First-principles data

## Mn5Se8 [C2/m]
PBEsol results
theoretical band gap: 0.0 eV